Simulation summary

HSE run on delafossite PrCuO2 (remark: 4f levels left out) finished: calculated energy gap = 3.72 eV
r²SCAN run on barium strontium zinc oxide BaSrZnO3 [Cmcm] finished: hole eff. mass (c direction) = 1.9 m0, m*h,a = 2.7 m0, b-axis hole mass mh,b = 6.5 m0
r2SCAN+rVV10 run on potassium manganese telluride KMnTe2 [I-4m2] finished: average atomic basin volume of potassium from Bader analysis = 22.0 Å3, average atomic basin volume of manganese from Bader analysis = 16.1 Å3, average atomic basin volume of tellurium from Bader analysis = 46.4 Å3
r²SCAN run on Ag3Au3TaNbS8 [C222] finished: volume per atom = 26.9 Å^3/atom
r2SCAN+rVV10 run on BiUTe [P4/nmm] finished: volume-specific absorption cross-section σ_abs/V of a small sphere in H₂O (400–700 nm) = 15 μm²/μm³, volume-specific absorption cross-section σ_abs/V of a small sphere in H₂O (700–1350 nm) = 7.6 μm²/μm³
r2SCAN+U and HSE06 run on potassium lithium iron oxide K2Li3FeO4 [P2_1/c] finished: electronic contribution to the dielectric constant = 2.97, ionic dielectric constant = 6.04, index of refraction (n) = 1.72, optical birefringence = 0.014, reflectance R (hν < Eg) = 0.071, electronic polarizability = 11.7 Å³ per formula unit
r2SCAN+rVV10 run on bcc W (100)/TiW (100) [bcc (100)], coincidence cell 3 finished: work of separation per unit area = 7.77 J/m², shortest nearest-neighbor distance across the interface = 2.72 Å, V_CPD = 0.640 eV
r2SCAN+rVV10 run on Ba6RhIn [C2/m] finished: magnetic moment = 0.00 μB/atom
r²SCAN run on Co9Si4B2 [I-42m] finished: μ_Si = -0.04 μB, μ_B = -0.03 μB
GGA-PBEsol run on intermetallic Ta3W3Mo2 [Immm] finished: near-Fermi-level density of states (DOS, window half-width ≈ 0.2 eV) = 0.466 states/eV per atom, modulus of rigidity (Hill average) = 115.8 GPa, E_VRH = 303.7 GPa, νH = 0.311, speed of sound (longitudinal, polycrystalline) = 5.068 km s⁻¹, polycrystalline transverse sound velocity = 2.652 km s⁻¹
r2SCAN+rVV10 run on thallium copper tin chloride TlCu2SnCl8 [P-1] finished: effective mass of electrons along the crystallographic b axis = 5.2 m0
GGA-PBEsol run on Na2MgGeTe4 [I-42m] finished: minimum optical phonon frequency ω_min at the Γ point (imaginary modes negative) = 47.96 cm⁻¹
r2SCAN+rVV10 run on strontium vanadium phosphide SrVP [P4/nmm] finished: calculated energy gap = 0.00 eV
HSE06 + spin-orbit coupling run on albite (NaAlSi3O8), p-type transport (remark: The holes are so heavy that they may hop rather than move in bands, which the calculation assumes) finished: thermopower at 600 K for a doping level of 1e+18 cm⁻³ = 787 μV K⁻¹, thermopower at 600 K for a doping level of 1e+19 cm⁻³ = 589 μV K⁻¹, thermopower at 600 K for a doping level of 1e+20 cm⁻³ = 391 μV K⁻¹, thermopower at 600 K for a doping level of 1e+21 cm⁻³ = 192 μV K⁻¹
HSE06 + spin-orbit coupling run on Cu2HgSnTe4 [I-42m] finished: undoped electrical conductivity over relaxation time at room temperature = 0.031 ×10¹⁸ per Ω m s, undoped electrical conductivity over relaxation time at 600 K = 0.54 ×10¹⁸ per Ω m s, undoped electrical conductivity over relaxation time at 900 K = 1.8 ×10¹⁸ per Ω m s
r2SCAN+rVV10 run on TlSbP2S6 [P2_1] finished: phonon contribution to the Helmholtz free energy (T = 50 K) = 42 meV per atom, phonon contribution to the Helmholtz free energy (T = 100 K) = 38 meV per atom, phonon contribution to the Helmholtz free energy (T = 200 K) = 18 meV per atom, phonon contribution to the Helmholtz free energy (T = 298 K) = -11 meV per atom, phonon contribution to the Helmholtz free energy (T = 600 K) = -140 meV per atom, phonon contribution to the Helmholtz free energy (T = 1000 K) = -369 meV per atom
r²SCAN run on Mn4GaGeC2 [P-6m2], point defect V_C^{0}, C-rich finished: defect formation enthalpy ΔHf = 0.36 eV
HSE run on Cr2B [I4/mcm], at 3 GPa finished: calculated energy gap = 0.00 eV; vs experiment: Cr2B (tetragonal, I4/mcm) at ambient pressure: band gap 0 eV (metallic, no gap)
r²SCAN run on iron iridium silicide Fe2IrSi [F-43m] finished: interband imaginary permittivity ε″ at 0.5 eV = 22, interband imaginary permittivity ε″ at 0.75 eV = 14, interband imaginary permittivity ε″ at 1 eV = 13, interband imaginary permittivity ε″ at 1.25 eV = 24, interband imaginary permittivity ε″ at 1.5 eV = 20, interband imaginary permittivity ε″ at 2 eV = 35
r²SCAN run on sodium chromium plutonium sulfide Na2Cr2PuS6 [C2/m] finished: dNN(Cr–S) = 2.43 Å, dNN(Pu–S) = 2.67 Å, dNN(Na–S) = 2.80 Å
r2SCAN with HSE06 band edges run on calcium gold oxide CaAu2O4 [I4_1/a], point defect C_O, in equilibrium with the phases into which the crystal would decompose finished: E_form (EF at midgap) = 7.08 eV
r²SCAN run on intermetallic Y3CoGa5 [P-62m] finished: Y 4d projected DOS at the Fermi level (states/eV per Y atom) = 0.36, Co 3d projected DOS at the Fermi level (states/eV per Co atom) = 0.65, Ga 4s projected DOS at the Fermi level (states/eV per Ga atom) = 0.018, Ga 4p projected DOS at the Fermi level (states/eV per Ga atom) = 0.20
r2SCAN + spin-orbit coupling run on Ge3N4 [P31c], holes finished: thermopower at 600 K for a doping level of 1e+18 cm⁻³ = 695 μV K⁻¹, thermopower at 600 K for a doping level of 1e+19 cm⁻³ = 496 μV K⁻¹, thermopower at 600 K for a doping level of 1e+20 cm⁻³ = 296 μV K⁻¹, thermopower at 600 K for a doping level of 1e+21 cm⁻³ = 81 μV K⁻¹
r²SCAN run on Ag2InAlO4 [P-3m1] finished: average second-order on-site IFC of Ag atoms = 134 N/m, average second-order on-site IFC of In atoms = 350 N/m, average second-order on-site IFC of Al atoms = 207 N/m, average second-order on-site IFC of O atoms = 212 N/m